Computed values

Calculations on monoclinic Zr3Ti2VCu2 (C2) (on the lattice of Zr3Ti2VPd2) with PBEsol+DMFT yield a Sommerfeld parameter γ of 33.712 mJ/(mol K²).